First-principles data

formula & symmetry & method & remark & result \\
\hline
MgMn2NAs & Cmcm & HSE06 & doubtful: a missing or small moment may come from starting with too little spin, or none & computed band gap 0.0 eV \\
RaBPO5 & No. 154 & r2SCAN & - & computed band gap 6.0 eV \\
NaCa4B3N6 (211) & No. 229 & r2SCAN & - & surface energy 1.0 J/m² \\
Li2Ba2ZrS5 & No. 12 & PET-MAD-S 1.6 (machine-learned potential) & - & formation energy -2.1 eV per atom \\